At the r2SCAN with HSE06 band edges level, C on O's site in LiNb3O8 [Cmcm] (site 4c at 0 0.79 0.25) shows a unpaired electrons (charge +4) of 0.00, a unpaired electrons (charge +3) of 1, a unpaired electrons (charge +2) of 0.00 and a unpaired electrons (charge -2) of 0.00. According to r2SCAN+rVV10 with HSE06 band edges, a native gold interstitial (Au_i) in Au3NbTe4 [P-43m] (remark: further charges may be stable) has a unpaired electrons (charge +1) of 0.00 and a unpaired electrons (charge 0) of 1. At the r2SCAN with HSE06 band edges level, a substitutional lanthanum impurity at the barium site (La_Ba) in 2H-barium nickel trioxide [P63/mmc] (remark: further charges may be stable) shows a unpaired electrons (charge +1) of 0.00 and a unpaired electrons (charge 0) of 1. At the r2SCAN+rVV10 with HSE06 band edges level, a germanium antisite on the sulfur site (Ge_S) in germanium(II) sulfide (GeS) [P21/m] (remark: further charges may be stable; The perfect crystal gains by a distortion that a defect or a carrier set off in another calculation, so it is probably unstable at 0 K, and these numbers are for the undistorted form) shows a unpaired electrons (charge 0) of 0.00, a unpaired electrons (charge -1) of 1 and a unpaired electrons (charge -2) of 0.00.